| crystal | symmetry | functional | result |
|---|---|---|---|
| Cs2NaLi2Br5 (cesium sodium lithium bromide) | C2/m | PBEsol | volume of the unit cell 632.1 Å³; number of atoms in the cell 20; volume per atom 31.60 Å³ |
| Ge2BiNbO6 | R3 | rVV10 | volume of the unit cell (hexagonal axes) 483.9 Å³; number of formula units Z 3; volume per atom 16.13 Å³ |
| Ba2Na2CS | P-6m2 | r2SCAN | volume of the unit cell 151.4 Å³; number of formula units Z 1; volume per atom 25.24 Å³ |
| Pb2AlBiO6 (lead aluminum bismuth oxide) | Fm-3m | SevenNet-l3i5 (machine-learned potential) | volume of the unit cell (Z = 4) 531.3 Å³; volume per atom 13.28 Å³ |
| MgCdZn2Se4 (magnesium cadmium zinc selenide) | I-42m | r2SCAN | volume of the unit cell 399.8 Å³; number of formula units Z 2 |
| Zr2Pd3Cu2 intermetallic | C2/m | r2SCAN | volume of the unit cell (14 atoms) 220.6 Å³; volume per atom 15.76 Å³ |
| Ga4PAs2Sb | Pm | PET-MAD-S 1.6 (machine-learned potential) | volume of the unit cell 188.9 Å³; number of formula units Z 1 |
| In2TeSe | Ima2 | PBEsol | volume of the unit cell 458.0 Å³; number of formula units Z 4; volume per atom 28.62 Å³ |